First-principles data

MgTiCo2 (space group Fm-3m) by PBE → magnetic moment per formula unit 0.00 μB
Ba2MgB6O12 (space group P-3m1) by r²SCAN → magnetic moment per formula unit 0.00 μB
Na2Ni2Mo3O12 (space group P212121) by r²SCAN+U (remark: the magnetic order is undecided) → magnetic moment per formula unit 0.00 μB
AlCrF5 (space group P-1) by r²SCAN+U → magnetic moment per formula unit 0.00 μB
AcGaSi (space group P-6m2) by r²SCAN → magnetic moment per formula unit 0.00 μB
W2Re4C3 (space group Pbcn) by r²SCAN → magnetic moment per formula unit 0.00 μB
Sr3MnBr8 (space group C222) by r²SCAN+U+rVV10 → magnetic moment per formula unit 5.00 μB
CuMg8Al15O32 (space group R-3m) by r²SCAN (remark: the magnetic order is undecided) → magnetic moment per formula unit 2.00 μB
KCu4Sb2 (space group R-3m) by r²SCAN → magnetic moment per formula unit 0.00 μB
K2RuSbO6 (space group R3) by r²SCAN → magnetic moment per formula unit 0.00 μB
KSbS2 (space group R-3m) by r²SCAN+rVV10 → magnetic moment per formula unit 0.00 μB
Y7ScO12 (space group R-3) by HSE06 → magnetic moment per formula unit 0.00 μB